Calculated properties

[r2SCAN] TaCuTe2 (P21/m): volume of the unit cell (Z = 2) = 179.6 Å³
[r2SCAN] tetragonal Mg₄RuAg₃ (P4/mmm): unit cell volume (Z = 1) = 137.2 Å³
[HSE06+D3] cubic MgCr₂Te₄ (Fd3̄m): unit cell volume = 1474 Å³, number of atoms in the cell = 56
[PET-OMAD-S (machine-learned potential)] cubic InGa₂Sn (Fm3̄m): conventional cell volume (16 atoms) = 355.3 Å³
[r2SCAN] hexagonal RaCu (P6₃/mmc): cell volume = 305.2 Å³, number of formula units Z = 4
[HSE06] α-manganese monosulfide: cell volume = 141.0 Å³, number of atoms in the cell = 8
[rev-vdW-DF2] rhombohedral Pb₇Si₃C₄ (R3m): volume of the unit cell (hexagonal axes) = 987.6 Å³, number of atoms in the cell = 42, volume per atom = 23.51 Å³
[r2SCAN] VMn2C (Pnma): cell volume V = 161.6 Å³, number of formula units Z = 4
[PBE] orthorhombic K₃BP₂ (Immm): cell volume (12 atoms) = 364.4 Å³
[r2SCAN+rVV10] Cs2GeCl4 (Pnma): unit cell volume = 948.4 Å³, number of formula units Z = 4
[HSE06] hexagonal Rb₂NaP (P6₃/mmc): unit cell volume (8 atoms) = 273.6 Å³, volume per atom = 34.19 Å³
[PET-OMat-S (machine-learned potential)] tetragonal KAgCl₂ (potassium dichloroargentate(I)) (P4/mmm): volume of the conventional unit cell (4 atoms) = 106.9 Å³
[optPBE-vdW] VNO2F6 (Cmmm): unit cell volume (Z = 2) = 255.1 Å³
[HSE06] monoclinic Li₅TaO₅ (C2/m): cell volume V (22 atoms) = 212.5 Å³, volume per atom = 9.661 Å³
[r2SCAN] trigonal CuReO₄ (copper(I) perrhenate) (P3₁21): conventional cell volume (18 atoms) = 301.3 Å³
[MACE-MPA-0 (machine-learned potential)] Y6As2P3Te (C2/m): unit cell volume (24 atoms) = 587.8 Å³
[PBEsol] orthorhombic Zr₄TiAl₃ (Fmmm): unit cell volume = 607.7 Å³, number of atoms in the cell = 32, volume per atom = 18.99 Å³
[PBEsol] trigonal Mg₆SSe₅ (P3m1): conventional cell volume = 306.3 Å³, number of formula units Z = 1, volume per atom = 25.52 Å³
[r2SCAN] trigonal BaMg₂N₂ (P3̄m1): volume of the conventional unit cell (5 atoms) = 78.29 Å³, volume per atom = 15.66 Å³
[PET-OMat-S+D3(BJ) (machine-learned potential)] alpha-sodium monouranate: cell volume (14 atoms) = 193.3 Å³, volume per atom = 13.81 Å³
[r2SCAN] monoclinic Mg₄Ti₂Ta₃N₉ (C2/m): cell volume V = 365.0 Å³, number of formula units Z = 2
[LDA] rhombohedral HfZrMo₃Cr (R3m): cell volume V (hexagonal axes) = 297.7 Å³, number of formula units Z = 3, volume per atom = 16.54 Å³
[r2SCAN] ScHfSi (I4/mmm): cell volume V = 239.5 Å³, number of atoms in the cell = 12, volume per atom = 19.96 Å³
[HSE06+D3] cadmium tin diphosphide chalcopyrite: unit-cell volume = 391.8 Å³, number of atoms in the cell = 16
[r2SCAN+rVV10] tetragonal USbTe (P4/nmm): unit cell volume (6 atoms) = 172.9 Å³
[r2SCAN+U] triclinic La₄NiFe₃O₁₂ (P1̄): volume of the unit cell (Z = 1) = 240.8 Å³
[r2SCAN] orthorhombic WCrB₂ (Amm2): conventional cell volume = 76.24 Å³, number of formula units Z = 2
[r2SCAN] rhombohedral Sc₄RhPd₂Ag (R3̄m): unit cell volume (hexagonal axes, Z = 3) = 433.1 Å³
[SevenNet-l3i5 (machine-learned potential)] ilmenite-type manganese metastannate: cell volume (hexagonal axes, Z = 6) = 377.2 Å³
[HSE06] trigonal Ba₂Ni₂Pt (P3̄m1): unit-cell volume = 150.0 Å³, number of formula units Z = 1
[PBEsol] Mg2CdO3 (C2/c): unit cell volume = 256.2 Å³, number of atoms in the cell = 24
[r2SCAN] orthorhombic Y₂CdTe (Cmcm): unit cell volume (Z = 4) = 453.0 Å³